GGA-PBEsol gives the Ru-Al compound Ru7Al3 in C2/m a unit-cell volume of 269.0 Å³ and a number of atoms in the cell of 20.
r²SCAN gives ZrO2 (zirconium oxide) in P3121 a cell volume of 228.0 Å³ and a number of formula units Z of 3.
r2SCAN+rVV10 predicts that Cu2InAlSeS3 in P1 has a unit cell volume (8 atoms) of 162.1 Å³.
GFN1-xTB (tight binding) predicts that ordered Si0.5Ge0.5 in P-3m1 has a volume of the conventional unit cell (4 atoms) of 92.20 Å³.
PET-OMat-S (machine-learned potential) predicts that L21 Ag2InSc has a cell volume V (16 atoms) of 314.0 Å³.
r2SCAN+rVV10 predicts that the Mn-Ni-Tl compound Mn3Ni6Tl in I4/mmm has a volume of the unit cell of 519.2 Å³, a number of formula units Z of 4 and a volume per atom of 12.98 Å³.
PET-OMat-S (machine-learned potential) predicts that TaGe (tantalum germanide) in F-43m has a conventional cell volume of 199.5 Å³ and a number of atoms in the cell of 8.
r2SCAN+rVV10 gives Mo3N5SiSn in P-3 a conventional cell volume (Z = 6) of 778.2 Å³ and a volume per atom of 12.97 Å³.
r²SCAN gives Sr2LaTaO6 (strontium lanthanum tantalum oxide) in R-3 a cell volume (hexagonal axes) of 458.3 Å³ and a number of formula units Z of 3.
GGA-PBE predicts that Hf3NbN4 (hafnium niobium nitride) in C2/m has a cell volume V (16 atoms) of 185.5 Å³.
r2SCAN+rVV10 gives La3AuCl3 in I4132 a volume of the unit cell of 1717 Å³, a number of formula units Z of 8 and a volume per atom of 30.66 Å³.
GGA-PBEsol predicts that InGa5As6 (indium gallium arsenide) in P3m1 has a unit-cell volume of 283.1 Å³, a number of atoms in the cell of 12 and a volume per atom of 23.59 Å³.
PET-OMat-S (machine-learned potential) gives Al5AsGa2P6 in R3m a volume of the conventional unit cell (hexagonal axes, 42 atoms) of 892.3 Å³.
r²SCAN gives Lu2InBiO6 (lutetium indium bismuth oxide) in R3 a unit-cell volume (hexagonal axes) of 423.0 Å³ and a number of atoms in the cell of 30.
r2SCAN+D3(BJ) gives In4Se3S in Cm a cell volume of 460.4 Å³ and a number of formula units Z of 2.
r2SCAN+rVV10 gives Pd9Se (palladium selenide) in P4/nmm a cell volume V of 317.2 Å³ and a number of formula units Z of 2.
r²SCAN predicts that GdN in Fm-3m has a volume of the conventional unit cell of 123.0 Å³ and a number of formula units Z of 4.
r2SCAN+rVV10 predicts that As2Ba2Mn4Te3 in I4/mmm has a unit-cell volume (22 atoms) of 604.8 Å³.
MACE-MPA-0 (machine-learned potential) gives the Cu-Ni compound Cu2Ni5 in C2/m a unit cell volume (Z = 2) of 156.8 Å³.
GGA-PBEsol predicts that TaCu3Zn2 in P4/mmm has a unit-cell volume (Z = 1) of 78.37 Å³ and a volume per atom of 13.06 Å³.
r2SCAN+rVV10 predicts that In2SiTe6 in C2/c has a cell volume V (Z = 4) of 1348 Å³.
r2SCAN+D3(BJ) predicts that Br2NbS in C2 has a cell volume (Z = 4) of 420.8 Å³.
PET-MAD-S 1.6 (machine-learned potential) gives Cu4Lu4Se7S in Imm2 a volume of the conventional unit cell of 798.0 Å³, a number of formula units Z of 2 and a volume per atom of 24.94 Å³.
HSE06 predicts that Cd8S2Se3Te3 in P1 has a cell volume V of 484.3 Å³ and a number of formula units Z of 1.